We ran r2SCAN+rVV10 on ScPS4 [P-1] and found that its volume of the unit cell (12 atoms) is 263.5 Å³. When monoclinic Li$_2$C [C2/m] is calculated with DFT (r2SCAN), the volume of the unit cell (Z = 4) is 118.6 Å³ and the volume per atom is 9.880 Å³. We ran PET-MAD-S 1.6 (machine-learned potential) on hexagonal SrAgBi [P6$_3$mc] and found that its volume of the unit cell (6 atoms) is 180.4 Å³ and its volume per atom is 30.07 Å³. We ran DFT (r2SCAN) on monoclinic sodium hydroxide and found that its volume of the unit cell is 62.83 Å³ and its number of formula units Z is 2. We ran PET-OMAD-S (machine-learned potential) on orthorhombic indium monoselenide [Pnnm] and found that its volume of the unit cell (8 atoms) is 204.8 Å³. When cubic AgLiS [F-43m] is calculated with PBE+D3(BJ), the volume of the unit cell (Z = 4) is 204.7 Å³. When monoclinic HgMg$_2$S$_2$Se [Cm] is calculated with DFT (PBEsol), the volume of the unit cell (Z = 2) is 295.3 Å³. We ran PET-MAD-S 1.6 (machine-learned potential) on rhombohedral ScNbN$_2$ [R3m] and found that its volume of the unit cell (hexagonal axes) is 131.8 Å³ and its number of formula units Z is 3. When α-manganese sulfate is calculated with MS2, the volume of the unit cell is 289.7 Å³ and the number of formula units Z is 4. When tetragonal MgAl$_2$TiO$_6$ [P4/mmm] is calculated with SCAN, the volume of the unit cell is 92.22 Å³ and the number of formula units Z is 1. We ran DFT (r2SCAN) on orthorhombic LaGa$_3$O$_6$ [Pnma] and found that its volume of the unit cell is 907.2 Å³ and its number of formula units Z is 8. We ran DFT (r2SCAN) on cubic ZrMnIr$_2$ [Fm-3m] and found that its volume of the unit cell is 257.8 Å³, its number of formula units Z is 4 and its volume per atom is 16.11 Å³. When tetragonal Ti$_2$Ge [I4/mmm] is calculated with HISS, the volume of the unit cell (6 atoms) is 92.99 Å³. When monoclinic TaMoReSe$_6$ [Cm] is calculated with SevenNet-0+D3(BJ) (machine-learned potential), the volume of the unit cell (18 atoms) is 367.2 Å³. When tetragonal Na$_2$LiCuTe$_2$ [P-4m2] is calculated with HSEsol, the volume of the unit cell is 137.6 Å³ and the number of atoms in the cell is 6. When Pt2Si [P-62m] is calculated with DFT (r2SCAN), the volume of the unit cell is 131.4 Å³ and the number of formula units Z is 3.